| crystal | space group | functional | DOS(EF) [per eV per atom] |
|---|---|---|---|
| CaMnPdAs2 | I-4m2, #119 | DFT-r2SCAN | 0.45 |
| Cu3Se2Cl | Cc | DFT-r2SCAN | 0.64 |
| Zr3NiRu2Ga3 | P-62m, #189 | DFT-r2SCAN | 0.63 |
| LiSc3Pa3S8 | R-3m, #166 | DFT-r2SCAN | 0.23 |